Calculated properties

Compound & Symmetry & System & Method & Remark & Result \\
\hline
Ca2LiCdGa6 & P-4m2 & 1 + 1 superlattice & r²SCAN & - & density of states within about 0.4 eV of the Fermi level 0.283 states/eV per atom \\
NiAu3As8 & No. 148 & neutral arsenic vacancy (next to 1 As, 2 Au and 1 Ni), 24-atom cell & optB88-vdW & - & density of states within about 0.4 eV of the Fermi level 0.429 states/eV per atom \\
MnFeCo2Ni8 & No. 42 & - & HSE & doubtful: the cell isn't fully relaxed & density of states within about 0.4 eV of the Fermi level 0.240 states/eV per atom; spin polarisation near the Fermi level -4.95 %; largest spin moment on one atom 3.997 μB \\
ZrTi2Te6 & No. 162 & - & r²SCAN & - & density of states within about 0.4 eV of the Fermi level 0.416 states/eV per atom \\
Au2InGa2 & No. 194 & neutral gold vacancy, 30-atom cell & GGA-PBEsol & - & density of states within about 0.4 eV of the Fermi level 0.362 states/eV per atom \\
ordered Hf0.5Zr0.5I2Cl & No. 5 & 1 + 1 superlattice & r²SCAN+rVV10 & doubtful: the cell's symmetry or starting geometry may have kept it from a lower structure & density of states within about 0.4 eV of the Fermi level 0.430 states/eV per atom \\
Sc4HfTiIn6 & I4/mmm & - & optB86b-vdW & - & density of states within about 0.4 eV of the Fermi level 0.911 states/eV per atom; largest spin moment on one atom 0.000 μB \\
VRh3 & Pm-3m & Y substituting for V, 1 in 8 & r²SCAN & - & density of states within about 0.4 eV of the Fermi level 0.695 states/eV per atom \\